Formula  Space group  Method  Real part of the dielectric function at 633 nm  ε″(633 nm)
GaAuCu₄  Pmmn  r2SCAN  -13  6.1
Cu₂TiSi₂  I4/mmm  r2SCAN  1.7  25
Al₂CoSc₆  P6̄2m  r2SCAN  -0.23  15
Co5Al4Si  P4/mmm  r2SCAN  2.9  14
SnCu₅Pt₆  Immm  r2SCAN  -3.2  18
PtTmSi  Pnma  r2SCAN  2.4  14
Zn₅CuNi₄  P4/mmm  r2SCAN  -9.5  13
RbMo3Te3  P63/m  r2SCAN+rVV10  14  7.1
Sc₄YSb₅  Immm  r2SCAN+rVV10  7.8  15
CuLaSi₂  Cmcm  r2SCAN  -1.6  21
Au₆CuPt  P4/mmm  r2SCAN  -8.7  11
CuNiTiSc  F4̄3m  r2SCAN  -2.8  10
Ni2AsTe2  P63/mmc  r2SCAN+rVV10  -4.8  22
Pt₂Nb₃Ti₃  R32  r2SCAN  -6.8  38
SnZn₂La₂  Cmmm  r2SCAN  -0.24  16
Zn₅Pr  P6/mmm  r2SCAN  5.3  25